DFT results

Compound  Space group  System  Method  Result  measured
monoclinic NbLaO4  P2/c, No. 13  -  r²SCAN  wavenumber of the lowest-lying optical phonon at the Brillouin zone centre (negative if imaginary) 109.1 cm⁻¹; mean electronic dielectric constant ε_∞ 4.556; zero-frequency electronic refractive index (directional average) 2.134  NbLaO4 (C2/c): refractive index 2.087 (at 589 nm, least principal value)
Si5C3  R3m  -  GGA-PBEsol  wavenumber of the lowest-lying optical phonon at the Brillouin zone centre (negative if imaginary) 81.62 cm⁻¹  -
monoclinic As3AlN3Sb  Cm, No. 8  -  HSE  wavenumber of the lowest-lying optical phonon at the Brillouin zone centre (negative if imaginary) -209.5 cm⁻¹  -
GaAl3N2Bi2  Cmm2  -  HISS  wavenumber of the lowest-lying optical phonon at the Brillouin zone centre (negative if imaginary) -79.59 cm⁻¹  -
cubic CdAg3  Pm-3m, No. 221  -  r²SCAN  wavenumber of the lowest-lying optical phonon at the Brillouin zone centre (negative if imaginary) 99.88 cm⁻¹  -
half-Heusler SnPtZr  -  +3% uniaxial strain parallel to [001]  GGA-PBEsol  wavenumber of the lowest-lying optical phonon at the Brillouin zone centre (negative if imaginary) 160.0 cm⁻¹  -
rhombohedral BiNaSTe  R3m, No. 160  -  GGA-PBEsol  wavenumber of the lowest-lying optical phonon at the Brillouin zone centre (negative if imaginary) 80.00 cm⁻¹  -
LaYO2  R-3m  -  MACE-MPA-0 (machine-learned potential)  wavenumber of the lowest-lying optical phonon at the Brillouin zone centre (negative if imaginary) 89.90 cm⁻¹  -